DFT results

| Formula | Space group | Case | Functional | Remark | Result |
|---|---|---|---|---|---|
| orthorhombic Mn5Pt6Al | Cmmm | - | DFT-r2SCAN | - | Al-site Vzz 0.41 ×10²¹ V/m²; EFG asymmetry parameter η at the Al site 0.52; Al quadrupolar coupling magnitude 1.44 MHz; highest NQR transition frequency for Al 0.412 MHz |
| cubic CsPbCl3 | Pm-3m | electrons | HSE06 + SOC | - | maximum S²σ/τ at 900 K for abs(S) ≥ 100 μV/K 9.3 ×10¹⁰ W/(m K² s) |
| trigonal Cs2LiRhBr6 | P-3m1 | - | r²SCAN+rVV10 | - | in-plane (ab) electron effective mass 1.0 m_0; electron effective mass along the c axis 20 m_0 |
| Rb4HfO4 | I-42m | - | MS-PBEl | - | electron effective mass m* 0.58 m_0 |
| triclinic CsYSe3O8 | P-1 | - | DFT-HSE06 | - | computed minimum direct band gap 5.26 eV; computed E_gap with SO coupling 5.17 eV |
| Fm-3m CaO(100) on P42/ncm AuI(001) | - | - | r²SCAN+rVV10 with HSE06 band edges | - | hole barrier from CaO into AuI -0.392 eV; electron barrier from AuI into CaO 2.82 eV |
| tetragonal Sr3Zn2O4Cl2 | I4/mmm | - | DFT-r2SCAN | - | electron effective mass m* 0.53 m_0 |
| monoclinic Na4PbSi2Te6 | C2 | - | r²SCAN+rVV10 | - | energy above the convex hull 0.0 meV per atom; cohesive energy Ec 3.19 eV per atom; theoretical density 4.69 g/cc; E_form (SOC) -0.686 eV per atom |
| tetragonal AgCd2GaO4 | I-42m | - | DFT-r2SCAN | - | ΔHf -1.26 eV per atom |
| monoclinic SrCo4O8 | C2/m | - | r²SCAN+U | - | energy above the convex hull 29 meV per atom; theoretical density 4.68 g/cc |
| ZrTeS4 | P2/m | - | rev-vdW-DF2 | doubtful | mh* (harmonic average over directions) 0.203 m_0 |
| La2Zn6Ge3 | P-62m | electrons | r²SCAN + SOC | The undoped crystal's own electrons and holes change the coefficient by 10 μV/K or more up to 10²¹ per cm³ at 300 K, up to 10²¹ at 600 K and up to 10²¹ at 900 K, and the second set's often at heavier doping and lower temperature too. Those values hang on the overlap, and on giving electrons and holes the same relaxation time. r2SCAN can close a real gap. HSE06 gives these bands no gap | Seebeck coefficient at 600 K and a carrier concentration of 1e+18 cm⁻³ -39 uV/K; Seebeck coefficient at 600 K and a carrier concentration of 1e+19 cm⁻³ -40 uV/K; Seebeck coefficient at 600 K and a carrier concentration of 1e+20 cm⁻³ -45 uV/K; Seebeck coefficient at 600 K and a carrier concentration of 1e+21 cm⁻³ -41 uV/K |
| tetragonal DyPS4 | I4_1/acd | V_S, at (x, y, z) = (0.09, 0.11, 0.0), Wyckoff 32g | r²SCAN with HSE06 band edges | further charges may be stable | unpaired electron count at charge +2 0.00; unpaired electron count at charge +1 1; unpaired electron count at charge 0 0.00 |
| a-Sb-Te-As (34 at.% Te and 16 at.% As, balance Sb) | - | - | r²SCAN+rVV10 | a learned potential made the glass | density (d) 5.933 g/cc; Young's modulus (Y) 25.060 GPa; average CN 2.847; mean nearest-neighbour bond distance 2.834 Å; energy of formation from the elements 0.062 eV per atom |
| tetragonal Pd10Au2SeS | I4/mmm | - | DFT-PBEsol | - | electronic density of states near the Fermi level (within about 0.4 eV) 0.642 states/eV per atom |
| B4 magnesium selenide | - | - | strained cells' stresses (r²SCAN+rVV10) | - | longitudinal elastic constant supplied to AMSET 74 GPa |